Q: What does r2SCAN+rVV10 give for the Mössbauer signal from 119Sn nuclei in InSnF3 (space group Cmc21)?
A: The Sn IS vs. CaSnO3 or SnO2 is 3.58 mm/s, the nuclear quadrupole splitting of Sn is 1.62 mm/s, the tin electric field gradient (Vzz) is -18.7 ×10²¹ V/m² and the EFG asymmetry parameter η at the Sn site is 0.53.

Task: estimate the DFT-r2SCAN result for Tb5Ni2In4 (space group Pbam).
Answer: total magnetization excluding 4f moments 0.00 μB per formula unit